Calculated properties

[DFT (PBE)] Ba2FeTiO6 in I4/mmm: net magnetic moment = 0.00 μB/formula unit
[PBE+rVV10L+U] ilmenite-type MnNiO3: total spin moment = 1.0 μB/formula unit
[r2SCAN meta-GGA] Fe3Ni2Rh in Cmmm: magnetic moment per formula unit = 11.00 μB
[r2SCAN meta-GGA] Bi8CuSi7O28 in P1 (remark: the magnetic order is undecided): magnetic moment = 3.00 μB per formula unit